Computed values

According to r²SCAN+rVV10, Pt2VS6 (space group P-1) has a second-order elastic constant C24 of -2.1 GPa, a second-order elastic constant C25 of -1.9 GPa, a second-order elastic constant C26 of -32.0 GPa, a second-order elastic constant C34 of -4.8 GPa, a second-order elastic constant C35 of -16.8 GPa and a second-order elastic constant C36 of -4.9 GPa.

At the r2SCAN level, Y2Rh3IrSi4 (space group P-4m2) shows a second-order elastic constant C11 of 288 GPa, a second-order elastic constant C12 of 135 GPa, a second-order elastic constant C13 of 102 GPa, a second-order elastic constant C33 of 282 GPa, a second-order elastic constant C44 of 101 GPa and a second-order elastic constant C66 of 139 GPa.

According to r²SCAN+U, monoclinic Na₂MgMnO₄ (space group No. 10) has a second-order elastic constant C46 of 7.3 GPa.

According to r2SCAN, monoclinic CaGa₄O₇ (space group No. 15) has a second-order elastic constant C46 of 11.2 GPa.

According to r2SCAN, cubic BaCu₃P₃ (space group No. 223) has a second-order elastic constant C11 of 103 GPa, a second-order elastic constant C12 of 78.9 GPa and a second-order elastic constant C44 of 32.7 GPa.

According to r²SCAN+rVV10, C6H5BKN3 (space group P-1) has a second-order elastic constant C44 of 3.7 GPa, a second-order elastic constant C55 of 2.1 GPa, a second-order elastic constant C66 of 4.0 GPa, a second-order elastic constant C14 of 0.1 GPa, a second-order elastic constant C15 of -0.8 GPa and a second-order elastic constant C16 of 0.9 GPa.

At the r2SCAN level, monoclinic Fe₅Ge₂ (space group No. 12) shows a second-order elastic constant C11 of 234 GPa, a second-order elastic constant C12 of 124 GPa, a second-order elastic constant C13 of 90.4 GPa, a second-order elastic constant C22 of 170 GPa, a second-order elastic constant C23 of 139 GPa and a second-order elastic constant C33 of 195 GPa.

At the r2SCAN level, Y3Ag2Sn4 (space group C2/m) shows a second-order elastic constant C46 of 4.1 GPa.

According to r2SCAN, ZrSi2 (space group Cmmm) has a second-order elastic constant C44 of 98.9 GPa, a second-order elastic constant C55 of 133 GPa and a second-order elastic constant C66 of 99.4 GPa.

According to r2SCAN, Sc3HfC2S2 (space group P3m1) has a second-order elastic constant C11 of 290 GPa, a second-order elastic constant C12 of 73.9 GPa, a second-order elastic constant C13 of 71.0 GPa, a second-order elastic constant C33 of 290 GPa, a second-order elastic constant C44 of 105 GPa and a second-order elastic constant C14 of -2.0 GPa.

At the r²SCAN+rVV10 level, C7H6AgN5 (space group P21/c) shows a second-order elastic constant C44 of 3.1 GPa, a second-order elastic constant C55 of 18.0 GPa, a second-order elastic constant C66 of 2.6 GPa, a second-order elastic constant C15 of 6.7 GPa, a second-order elastic constant C25 of -1.8 GPa and a second-order elastic constant C35 of -16.6 GPa.

According to r2SCAN, monoclinic Ca₃Ni₄Ga₂ (space group No. 12) has a second-order elastic constant C11 of 100 GPa, a second-order elastic constant C12 of 41.5 GPa, a second-order elastic constant C13 of 42.4 GPa, a second-order elastic constant C22 of 151 GPa, a second-order elastic constant C23 of 61.5 GPa and a second-order elastic constant C33 of 118 GPa.

At the r2SCAN level, Li2B2Se5 (space group C2/c) shows a second-order elastic constant C46 of 12.6 GPa.

At the r2SCAN level, rhombohedral Ca₃NiCu₈ (space group No. 166) shows a second-order elastic constant C11 of 125 GPa, a second-order elastic constant C12 of 67.5 GPa, a second-order elastic constant C13 of 67.4 GPa, a second-order elastic constant C33 of 155 GPa, a second-order elastic constant C44 of 35.8 GPa and a second-order elastic constant C14 of 5.4 GPa.

According to r²SCAN+rVV10, monoclinic LaMgInBi₃ (space group No. 11) has a second-order elastic constant C11 of 70.2 GPa, a second-order elastic constant C12 of 36.7 GPa, a second-order elastic constant C13 of 17.8 GPa, a second-order elastic constant C22 of 75.4 GPa, a second-order elastic constant C23 of 31.4 GPa and a second-order elastic constant C33 of 48.4 GPa.

At the r2SCAN level, half-Heusler ErAuSn (space group F-43m) shows a second-order elastic constant C11 of 149 GPa, a second-order elastic constant C12 of 66.0 GPa and a second-order elastic constant C44 of 54.6 GPa.